Calculated properties

Compound	Symmetry	Method	Result
V3As2	P4/m	r²SCAN	V 3d PDOS at E<sub>F</sub> (states/eV/V atom) 0.63; As 4s PDOS at E<sub>F</sub> (states/eV/As atom) 0.006; As 4p PDOS at E<sub>F</sub> (states/eV/As atom) 0.093
V<sub>2</sub>Co<sub>2</sub>Rh	P4/mbm	r²SCAN	V 3d PDOS at E<sub>F</sub> (states/eV/V atom) 0.66; Co 3d PDOS at E<sub>F</sub> (states/eV/Co atom) 0.55; Rh 4d PDOS at E<sub>F</sub> (states/eV/Rh atom) 0.53
BaPdNpTe<sub>3</sub>	P2<sub>1</sub>/m	r²SCAN+rVV10	Ba 5d PDOS at E<sub>F</sub> (states/eV/Ba atom) 0.070; Pd 4d PDOS at E<sub>F</sub> (states/eV/Pd atom) 0.50; Np 6d PDOS at E<sub>F</sub> (states/eV/Np atom) 0.094; Np 5f PDOS at E<sub>F</sub> (states/eV/Np atom) 0.44; Te 5s PDOS at E<sub>F</sub> (states/eV/Te atom) 0.005; Te 5p PDOS at E<sub>F</sub> (states/eV/Te atom) 0.26
V<sub>4</sub>AlSnC<sub>2</sub>	P-6m2	r²SCAN	V 3d PDOS at E<sub>F</sub> (states/eV/V atom) 0.91; Al 3p PDOS at E<sub>F</sub> (states/eV/Al atom) 0.083; Sn 5s PDOS at E<sub>F</sub> (states/eV/Sn atom) 0.025; Sn 5p PDOS at E<sub>F</sub> (states/eV/Sn atom) 0.14; C 2p PDOS at E<sub>F</sub> (states/eV/C atom) 0.046
La5NiSn2	Pbam	r²SCAN	La 5d PDOS at E<sub>F</sub> (states/eV/La atom) 0.73; La 4f PDOS at E<sub>F</sub> (states/eV/La atom) 0.056; Ni 3d PDOS at E<sub>F</sub> (states/eV/Ni atom) 0.27; Sn 5s PDOS at E<sub>F</sub> (states/eV/Sn atom) 0.005; Sn 5p PDOS at E<sub>F</sub> (states/eV/Sn atom) 0.19
MgHfAgAu	F-43m	r²SCAN	Hf 5d PDOS at E<sub>F</sub> (states/eV/Hf atom) 1.08; Ag 4d PDOS at E<sub>F</sub> (states/eV/Ag atom) 0.077; Au 5d PDOS at E<sub>F</sub> (states/eV/Au atom) 0.090
CoIrPt	I4mm	r²SCAN	Co 3d PDOS at E<sub>F</sub> (states/eV/Co atom) 1.08; Ir 5d PDOS at E<sub>F</sub> (states/eV/Ir atom) 1.32; Pt 5d PDOS at E<sub>F</sub> (states/eV/Pt atom) 0.68
Zr<sub>2</sub>PdH<sub>2</sub>	I4/mmm	r²SCAN	Zr 4d PDOS at E<sub>F</sub> (states/eV/Zr atom) 1.28; Pd 4d PDOS at E<sub>F</sub> (states/eV/Pd atom) 0.35; H 1s PDOS at E<sub>F</sub> (states/eV/H atom) 0.046
HfPd<sub>2</sub>Pt	I4/mmm	r²SCAN	Hf 5d PDOS at E<sub>F</sub> (states/eV/Hf atom) 0.47; Pd 4d PDOS at E<sub>F</sub> (states/eV/Pd atom) 0.13; Pt 5d PDOS at E<sub>F</sub> (states/eV/Pt atom) 0.23
YPtZn2Ga	Imm2	r²SCAN	Y 4d PDOS at E<sub>F</sub> (states/eV/Y atom) 0.75; Pt 5d PDOS at E<sub>F</sub> (states/eV/Pt atom) 0.27; Zn 3d PDOS at E<sub>F</sub> (states/eV/Zn atom) 0.013; Ga 4s PDOS at E<sub>F</sub> (states/eV/Ga atom) 0.053; Ga 4p PDOS at E<sub>F</sub> (states/eV/Ga atom) 0.59
ThRh<sub>4</sub>B<sub>4</sub>	P4<sub>2</sub>/nmc	r²SCAN	Th 6d PDOS at E<sub>F</sub> (states/eV/Th atom) 0.37; Th 5f PDOS at E<sub>F</sub> (states/eV/Th atom) 0.12; Rh 4d PDOS at E<sub>F</sub> (states/eV/Rh atom) 0.40; B 2p PDOS at E<sub>F</sub> (states/eV/B atom) 0.20
MnCu<sub>6</sub>Ga	P-6m2	r²SCAN	Mn 3d PDOS at E<sub>F</sub> (states/eV/Mn atom) 0.37; Cu 3d PDOS at E<sub>F</sub> (states/eV/Cu atom) 0.076; Ga 4s PDOS at E<sub>F</sub> (states/eV/Ga atom) 0.085; Ga 4p PDOS at E<sub>F</sub> (states/eV/Ga atom) 0.29
NaTiNbSe<sub>4</sub>	Cm	r²SCAN	Ti 3d PDOS at E<sub>F</sub> (states/eV/Ti atom) 0.49; Nb 4d PDOS at E<sub>F</sub> (states/eV/Nb atom) 0.71; Se 4p PDOS at E<sub>F</sub> (states/eV/Se atom) 0.099
TiNbNi<sub>2</sub>Si<sub>4</sub>	P4mm	r²SCAN	Ti 3d PDOS at E<sub>F</sub> (states/eV/Ti atom) 0.97; Nb 4d PDOS at E<sub>F</sub> (states/eV/Nb atom) 0.65; Ni 3d PDOS at E<sub>F</sub> (states/eV/Ni atom) 0.41; Si 3p PDOS at E<sub>F</sub> (states/eV/Si atom) 0.16
Ca<sub>7</sub>Pt<sub>4</sub>Sn<sub>13</sub>	P4/m	r²SCAN	Ca 3d PDOS at E<sub>F</sub> (states/eV/Ca atom) 0.32; Pt 5d PDOS at E<sub>F</sub> (states/eV/Pt atom) 0.28; Sn 5s PDOS at E<sub>F</sub> (states/eV/Sn atom) 0.062; Sn 5p PDOS at E<sub>F</sub> (states/eV/Sn atom) 0.42
Sc2GaGe	Amm2	r²SCAN	Sc 3d PDOS at E<sub>F</sub> (states/eV/Sc atom) 0.94; Ga 4s PDOS at E<sub>F</sub> (states/eV/Ga atom) 0.011; Ga 4p PDOS at E<sub>F</sub> (states/eV/Ga atom) 0.28; Ge 4s PDOS at E<sub>F</sub> (states/eV/Ge atom) 0.007; Ge 4p PDOS at E<sub>F</sub> (states/eV/Ge atom) 0.16